## Y5LaN6 (space group No. 12)
r²SCAN shifted to the HSE06 gap results
calculated onset above band gap: 0.20 eV
onset of direct absorption at 10 per μm: 1.49 eV
direct absorption at 589 nm: 17 per μm
efficiency of an ideal solar cell 0.5 μm thick by direct absorption: 26.1 %

## Mn5CuO12 (space group No. 12)
r²SCAN+U+rVV10 shifted to the HSE06 gap results
calculated onset above band gap: 0.40 eV
onset of direct absorption at 10 per μm: 2.44 eV
direct absorption at 589 nm: 0.00 per μm
efficiency of an ideal solar cell 0.5 μm thick by direct absorption: 14.4 %

## NaCu2Se2O10H2 (space group No. 12)
r²SCAN shifted to the HSE06 gap results
calculated onset above band gap: 0.02 eV
onset of direct absorption at 10 per μm: 2.33 eV
direct absorption at 589 nm: 0.00 per μm
efficiency of an ideal solar cell 0.5 μm thick by direct absorption: 15.8 %

## ULa2K2Se6 (space group No. 12)
r²SCAN+rVV10 shifted to the HSE06 gap results
calculated onset above band gap: 0.89 eV
onset of direct absorption at 10 per μm: 3.87 eV
direct absorption at 589 nm: 0.00 per μm
efficiency of an ideal solar cell 0.5 μm thick by direct absorption: 3.3 %

## Ac2NiNpO8 (space group P-1)
r²SCAN+U shifted to the HSE06 gap results
calculated onset above band gap: 0.15 eV
onset of direct absorption at 10 per μm: 3.43 eV
direct absorption at 589 nm: 0.00 per μm
efficiency of an ideal solar cell 0.5 μm thick by direct absorption: 8.5 %

## Fe2HBr6 (space group No. 2)
r²SCAN+U+rVV10 shifted to the HSE06 gap results
calculated onset above band gap: 0.10 eV
onset of direct absorption at 10 per μm: 3.02 eV
direct absorption at 589 nm: 0.00 per μm
efficiency of an ideal solar cell 0.5 μm thick by direct absorption: 18.2 %

## ScTl3S3 (space group No. 11)
r²SCAN+rVV10 shifted to the HSE06 gap results
calculated onset above band gap: 1.27 eV
onset of direct absorption at 10 per μm: 2.58 eV
direct absorption at 589 nm: 0.061 per μm
efficiency of an ideal solar cell 0.5 μm thick by direct absorption: 5.8 %

## Ba3RhO5 (space group P4/mbm)
r²SCAN shifted to the HSE06 gap results
calculated onset above band gap: 0.03 eV
onset of direct absorption at 10 per μm: 1.45 eV
direct absorption at 589 nm: 16 per μm
efficiency of an ideal solar cell 0.5 μm thick by direct absorption: 32.1 %

## MoNpCdO6 (space group No. 102)
r²SCAN shifted to the HSE06 gap results
calculated onset above band gap: 0.02 eV
onset of direct absorption at 10 per μm: 2.22 eV
direct absorption at 589 nm: 2.1 per μm
efficiency of an ideal solar cell 0.5 μm thick by direct absorption: 20.5 %

## Sn3AgK3Se8 (space group No. 125)
r²SCAN+rVV10 shifted to the HSE06 gap results
calculated onset above band gap: 0.26 eV
onset of direct absorption at 10 per μm: 2.48 eV
direct absorption at 589 nm: 0.11 per μm
efficiency of an ideal solar cell 0.5 μm thick by direct absorption: 15.0 %

## SrTe3S6 (space group No. 36)
r²SCAN+rVV10 shifted to the HSE06 gap results
calculated onset above band gap: 0.36 eV
onset of direct absorption at 10 per μm: 2.02 eV
direct absorption at 589 nm: 14 per μm
efficiency of an ideal solar cell 0.5 μm thick by direct absorption: 24.0 %

## C16H6Cl2N4 (space group P21/c)
r²SCAN+rVV10 shifted to the HSE06 gap results
calculated onset above band gap: 0.14 eV
onset of direct absorption at 10 per μm: 2.30 eV
direct absorption at 589 nm: 0.00 per μm
efficiency of an ideal solar cell 0.5 μm thick by direct absorption: 15.2 %